DFT results

AlTeS<sub>3</sub> [P2<sub>1</sub>/c]
functional: HSE06
calculated band-gap energy: 0.76 eV